C18H14ClNO3 (space group P21) by r2SCAN+rVV10 -> hole mass (along a) 3.1 m_e, hole mass (along b) 6.1 m_e
monoclinic PdSe2O5 (space group C2/c) by r2SCAN+rVV10 -> hole mass (along c) 0.92 m_e, hole mass (along b) 10 m_e
Li8Fe4O11 (space group P1) by r2SCAN+U -> hole mass (at 12° from [1−10]) 24 m_e, hole mass (at 19° from c) 37 m_e
rhombohedral ZrHSeCl (space group R3m) by r2SCAN+rVV10 -> hole mass (in the ab plane) 0.55 m_e, hole mass (along c) 3.2 m_e